DFT results

At the r2SCAN+rVV10 level, GaAs (100) covered by BeTe (100), fit 2 (remark: this method missed its lab check) shows a conduction band discontinuity ΔEc (positive if higher in BeTe) of 1.23 eV.